According to r2SCAN+rVV10, AlF3(11-20) (R-3c) on a 1L-WSe2 substrate (remark: an idealized interface; this method failed its lab check) has a static (relaxed-ion) inverse interfacial capacitance of 13.0 m²/F and a relaxed-ion equivalent oxide thickness change ΔEOT of 4.5 Å. At the r²SCAN level, Pb2Sn2SSe2Te in Pmm2 shows a unit cell dimension a of 4.299 Å, a b lattice parameter of 6.167 Å, a unit-cell edge length c of 9.050 Å, a D_calc of 6.708 g/cm^3 and an average distance from each atom to its closest neighbor of 2.914 Å. According to r2SCAN+D3(BJ), AgNaF2 in P2_1/m (+2% uniaxial strain along [100]) has a low-frequency dielectric constant of 8. According to r2SCAN+U, In2FeTeO8 in Cmmm has a number of electrons in occupied 3d states per Fe atom of 5.6, a DOS-weighted average of E − E_F over occupied Fe 3d states of -5.69 eV, a number of electrons in occupied 5s states per In atom of 0.5, a DOS-weighted average of E − E_F over occupied In 5s states of -5.23 eV, a number of electrons in occupied 5p states per In atom of 0.7 and a DOS-weighted average of E − E_F over occupied In 5p states of -3.64 eV. According to r²SCAN, Pd2YLaAs2 in P-3m1 has a number of electrons in occupied 4d states per Pd atom of 9.3, a DOS-weighted average of E − E_F over occupied Pd 4d states of -3.76 eV, a number of electrons in occupied 4s states per As atom of 1.5, a DOS-weighted average of E − E_F over occupied As 4s states of -11.79 eV, a number of electrons in occupied 4p states per As atom of 3.8 and a DOS-weighted average of E − E_F over occupied As 4p states of -3.66 eV. According to MACE-MPA-0 (machine-learned potential), In3PdLa in I4mm has a bulk modulus B of 63 GPa. At the r2SCAN+rVV10 level, Fm-3m Au(100) on Pnma NdScO3(101), fit 3 (remark: this method failed a lab check: work of separation) shows a work of separation of 1.28 J/m². At the r2SCAN+rVV10 with HSE06 band edges level, Fe on Lu's site in TlLuTe2 in R-3m (remark: further charges may be stable) shows a (−2/−1) thermodynamic transition level above the valence band edge of 0.62 eV and a (−2/−1) thermodynamic transition level below the conduction band edge of 0.34 eV. At the r²SCAN level, CrNi7As2Te2 in I4/mmm shows a V_zz at the As nucleus of -5.47 ×10²¹ V/m², a (V_xx − V_yy)/V_zz at the As site of 0.00, an As quadrupolar coupling magnitude of 41.1 MHz and a highest ν_NQR(As) of 20.5 MHz. According to r²SCAN, Ni3Co3Mo in P6_3/mmc has an E_f of 0.3 eV atom⁻¹. According to r²SCAN, caesium uranate (Cs2UO4) in I4/mmm has a √⟨u²⟩ per Cartesian component for Cs at 0 K of 0.044 Å, a √⟨u²⟩ per Cartesian component for U at 0 K of 0.027 Å and a √⟨u²⟩ per Cartesian component for O at 0 K of 0.066 Å. According to r²SCAN, La2LiS3 in Pnma has a bulk modulus B of 72 GPa. At the r²SCAN level, Ga4Au2PdCa in R-3m shows a V_zz at the Ca nucleus of -0.80 ×10²¹ V/m², a (V_xx − V_yy)/V_zz at the Ca site of 0.00, a Ca quadrupolar coupling magnitude of 0.788 MHz, a highest ν_NQR(Ca) of 0.169 MHz, a V_zz at the Pd nucleus of 1.67 ×10²¹ V/m² and a (V_xx − V_yy)/V_zz at the Pd site of 0.00. In experiments on unstrained CoB (Pnma), the band gap is 0 eV (a metal, no gap). At the rev-vdW-DF2 level, cobalt monoboride (CoB) in Pnma (-1.6% biaxial strain in the (001) plane) shows a theoretical bandgap energy of 0.0 eV. According to r²SCAN, kesterite ZnAg2GeS4 has a theoretical Kane energy parameter of the lowest vertical band-to-band transition of 1.95 eV. At the r²SCAN level, MnMoVTi in F-43m shows a Ti–Mn nearest-neighbor distance of 2.66 Å, a Ti–Mo nearest-neighbor distance of 2.66 Å and a V–Mo nearest-neighbor distance of 2.66 Å.